We ran r²SCAN+rVV10 shifted to the HSE06 gap on KTl2AsBr6 [#148] and found that its absorption threshold for vertical transitions at α = 1 μm⁻¹ is 3.86 eV, its calculated absorption onset relative to the band gap is 0.23 eV, its absorption threshold for vertical transitions at α = 10 μm⁻¹ is 3.87 eV, its direct optical absorption coefficient α at λ = 589 nm is 0.00 per μm and its ideal solar cell efficiency for a 0.5 μm thick absorber with direct absorption only is 0.1 %.